Calculated properties

[MACE-MPA-0 (machine-learned potential)] Hf2NO (space group R-3m): cell volume V (hexagonal axes, Z = 3) = 142.2 Å³
[r2SCAN meta-GGA] AgBiF4 (space group I41/amd): volume of the conventional unit cell = 363.1 Å³, number of atoms in the cell = 24
[DFT (PBEsol)] L12 In3Y: unit cell volume = 95.28 Å³, number of atoms in the cell = 4
[r2SCAN+U] α-MnO4S: conventional cell volume = 291.4 Å³, number of atoms in the cell = 24
[r2SCAN+rVV10] monoclinic P2SSe3Sn6 (space group C2/m): unit cell volume = 581.5 Å³, number of atoms in the cell = 24
[PET-OMAD-S (machine-learned potential)] cubic CuSr (space group Pm-3m): unit cell volume = 50.58 Å³, number of formula units Z = 1, volume per atom = 25.29 Å³
[MACE-MPA-0 (machine-learned potential)] Zr4Nb2CN5 (space group P-3m1): volume of the conventional unit cell (Z = 1) = 141.6 Å³, volume per atom = 11.80 Å³
[DFT (PBE)] zinc-blende AlP (space group F-43m): cell volume V = 166.9 Å³, number of formula units Z = 4